{"compound": "tristrontium aluminate", "space_group": "I4/mmm", "method": "r²SCAN", "ρ [g/cm3]": 4.83, "formation energy with respect to competing phases [meV/atom]": 43, "E_coh per atom [eV per atom]": 5.86}
{"compound": "VNiB", "space_group": "Cmcm", "method": "r²SCAN", "ρ [g/cm3]": 7.04, "formation energy with respect to competing phases [meV/atom]": 43, "E_coh per atom [eV per atom]": 5.75, "density of states at the Fermi energy [per eV per atom]": 0.61}
{"compound": "Ta2V3C4", "space_group": "C2/m", "method": "r²SCAN", "ρ [g/cm3]": 9.61, "formation energy with respect to competing phases [meV/atom]": 26, "E_coh per atom [eV per atom]": 7.37, "density of states at the Fermi energy [per eV per atom]": 0.44}
{"compound": "K3ZnH5", "space_group": "I4/mcm", "method": "r²SCAN", "ρ [g/cm3]": 2.01, "formation energy with respect to competing phases [meV/atom]": -1, "E_coh per atom [eV per atom]": 2.06}
{"compound": "Ni5Cu2Sn", "space_group": "I4/mmm", "method": "r²SCAN", "ρ [g/cm3]": 9.53}
{"compound": "melt-quenched amorphous LaSiZrScOx (La:Si:Zr:Sc = 49:23:16:12)", "method": "r²SCAN+rVV10", "remark": "a learned potential made the glass", "mass density [g/cm3]": 5.19}
{"compound": "Ba6SrCa5", "space_group": "Cmmm", "method": "r²SCAN", "ρ [g/cm3]": 2.75}
{"compound": "BaHg2(AsO4)2", "space_group": "P2_1/c", "method": "r²SCAN", "ρ [g/cm3]": 6.22, "formation energy with respect to competing phases [meV/atom]": 19, "E_coh per atom [eV per atom]": 3.87}
{"compound": "Mo3N2", "space_group": "R-3m", "method": "r²SCAN", "ρ [g/cm3]": 9.36, "formation energy with respect to competing phases [meV/atom]": 15, "E_coh per atom [eV per atom]": 5.71, "density of states at the Fermi energy [per eV per atom]": 0.51}
{"compound": "amorphous Hf53Ta31Si16 oxide", "method": "r²SCAN+rVV10", "remark": "a learned potential made the glass", "mass density [g/cm3]": 7.768, "E-modulus [GPa]": 120.541, "average cation coordination": 5.792, "bond length (mean) [Å]": 2.014, "formation energy per atom (E_form) [eV per atom]": -3.356}
{"compound": "MoRh2Al3", "space_group": "P4/mmm", "method": "r²SCAN", "ρ [g/cm3]": 7.655, "average nearest-neighbour interatomic distance [Å]": 2.595, "a-axis lattice constant [Å]": 2.955, "lattice parameter c [Å]": 9.504, "avg. NN distance at the Mo site (8 neighbors) [Å]": 2.732}
{"compound": "rock-salt tin monoarsenide", "method": "GGA-PBEsol", "ρ [g/cm3]": 6.90, "formation energy with respect to competing phases [meV/atom]": -7, "density of states at the Fermi energy [per eV per atom]": 0.31}
{"compound": "Sc3Zr4Tc16Al", "space_group": "P3m1", "method": "GGA-PBEsol", "ρ [g/cm3]": 8.85, "formation energy with respect to competing phases [meV/atom]": 34, "density of states at the Fermi energy [per eV per atom]": 1.03}
{"compound": "ScCrCl6", "space_group": "P-31c", "method": "r²SCAN+U+rVV10", "ρ [g/cm3]": 2.68, "formation energy with respect to competing phases [meV/atom]": 10}
{"compound": "Cu2MoO4", "space_group": "R-3", "method": "r²SCAN+U", "ρ [g/cm3]": 4.66, "formation energy with respect to competing phases [meV/atom]": 37}
{"compound": "a-Fe–Zr–B (71 at.% Fe, 7 at.% Zr and 22 at.% B)", "method": "r²SCAN", "remark": "a learned potential made the glass", "mass density [g/cm3]": 7.25}
{"compound": "TiMn2", "space_group": "P6_3/mmc", "method": "r²SCAN", "ρ [g/cm3]": 6.16, "formation energy with respect to competing phases [meV/atom]": -46, "E_coh per atom [eV per atom]": 3.85, "density of states at the Fermi energy [per eV per atom]": 0.56}
{"compound": "melt-quenched amorphous Si-Sr-O-N (cation ratio Si:Sr = 62:38, N/(N+O) = 0.19)", "method": "r²SCAN+rVV10", "remark": "a learned potential made the glass", "mass density [g/cm3]": 3.415, "E-modulus [GPa]": 81.7, "average cation coordination": 5.00, "bond length (mean) [Å]": 2.135, "formation energy per atom (E_form) [eV per atom]": -2.75}
{"compound": "amorphous Hf79Al21 oxynitride with 7% N", "method": "r²SCAN+rVV10", "remark": "a learned potential made the glass", "mass density [g/cm3]": 8.53}
{"compound": "SrSbSe2F", "space_group": "P4/nmm", "method": "r²SCAN+rVV10", "ρ [g/cm3]": 5.38}
{"compound": "Sc2HfTaRu4", "space_group": "P4/mmm", "method": "GGA-PBEsol", "ρ [g/cm3]": 11.17, "formation energy with respect to competing phases [meV/atom]": -4, "density of states at the Fermi energy [per eV per atom]": 0.27}
{"compound": "Ba2SeH2", "space_group": "Fmmm", "method": "r²SCAN", "ρ [g/cm3]": 4.852, "average nearest-neighbour interatomic distance [Å]": 2.812, "mean separation ⟨d⟩ between selenium and its 20 closest neighbors [Å]": 3.856}
{"compound": "YCoSn", "space_group": "P-62m", "method": "r²SCAN", "ρ [g/cm3]": 7.31}
{"compound": "MgGaAlSnAs4", "space_group": "I-4", "method": "r²SCAN+rVV10", "ρ [g/cm3]": 4.51, "formation energy with respect to competing phases [meV/atom]": 20, "E_coh per atom [eV per atom]": 3.48}